DFT results

Q: What does HSE06 give for Mn2Ca3O6 (space group I4/mmm)?
A: The highest Mn on-site moment magnitude within atom-centered spheres is 3.08 μB and the highest O on-site moment magnitude within atom-centered spheres is 0.13 μB.